DFT results

crystal; symmetry; system; experimental value; method; remark; result
CaNd2Te4; I-42d; (213) surface; -; r²SCAN+rVV10; perhaps lowered by a distortion; surface energy σ 0.64 J/m2
K5CuSb2; R-3m; at 300 K; -; r²SCAN+rVV10; -; "κL along a 0.53 W/m·K; lattice thermal conductivity along the b axis 0.53 W/m·K; c-axis phonon thermal conductivity kph 0.55 W/m·K"
Ba2RuIr3O12; Cm; -; -; r2SCAN; -; "partial DOS of Ba 5d states at EF per eV and Ba atom 0.044; partial DOS of Ru 4d states at EF per eV and Ru atom 0.18; partial DOS of Ir 5d states at EF per eV and Ir atom 0.73; partial DOS of O 2p states at EF per eV and O atom 0.17"
lithium niobate-type ZnGeO3; -; Fe dopant on a Ge site, 1/8 substitution; -; PBEsol; -; "net spin magnetisation per cell 4 μ_B; highest spin moment of any atom 3.095 μ_B"
tetragonal InGa3Sb4; I-42m; -; -; r2SCAN; -; V/N 30.3 Å3/atom
Ba3ZrF10; Cmcm; -; -; r2SCAN; -; "Vzz at the Zr nucleus 7.85 ×10²¹ V/m²; EFG asymmetry parameter η at the Zr site 0.75; Zr quadrupolar coupling magnitude 33.4 MHz; highest Zr NQR frequency 9.22 MHz"
PbCl2-type SnCl2; -; -; band gap = 3.9 eV; HSEsol; -; calculated bandgap 3.80 eV
SrNbO2N; Ima2; holes; -; HSE06+SOC; -; "Seebeck coefficient S at T = 600 K and doping concentration 1e+18 cm⁻³ 743 μV K⁻¹; Seebeck coefficient S at T = 600 K and doping concentration 1e+19 cm⁻³ 545 μV K⁻¹; Seebeck coefficient S at T = 600 K and doping concentration 1e+20 cm⁻³ 348 μV K⁻¹; Seebeck coefficient S at T = 600 K and doping concentration 1e+21 cm⁻³ 155 μV K⁻¹"
trigonal Ag2Cr2TiS6; P-31m; -; -; r2SCAN; -; "root-mean-square displacement of Ag along one axis at 0 K 0.059 angstrom; root-mean-square displacement of Cr along one axis at 0 K 0.044 angstrom; root-mean-square displacement of Ti along one axis at 0 K 0.055 angstrom; root-mean-square displacement of S along one axis at 0 K 0.051 angstrom"
monoclinic Tl3InV2Cl9; C2/m; -; -; r²SCAN+U+rVV10; -; "Vzz at the In nucleus -3.57 ×10²¹ V/m²; EFG asymmetry parameter η at the In site 0.18; In quadrupolar coupling magnitude 66.6 MHz; highest In NQR frequency 11.1 MHz; Vzz at the V nucleus -3.56 ×10²¹ V/m²; EFG asymmetry parameter η at the V site 0.17"
monoclinic Sb7O5F11; C2; -; -; PBEsol; doubtful; harmonic mean of the directional hole effective masses 3.526 mₑ
BaPt6Si4; P1; -; -; r2SCAN; -; N(EF) with SOC 0.33 per eV per atom
inverse spinel MgIn2O4; P4_122; -; -; r2SCAN; -; "a-axis thermal pressure coefficient at 300 K 2.8 MPa/K; ∂Pb/∂T at constant strain at 300 K 2.8 MPa/K; compressive thermal stress along c per unit temperature rise in a fixed cell at 300 K 2.8 MPa/K"
monoclinic LiTaNb2O8; Cm; -; -; PBEsol; -; V/N 13.3 Å3/atom
orthorhombic Ca2Zn5Si; Amm2; (010) face; -; r2SCAN; -; electron work function 3.49 eV
HoPtSb; F-43m; -; -; r2SCAN; -; enthalpy of formation -1.38 eV/atom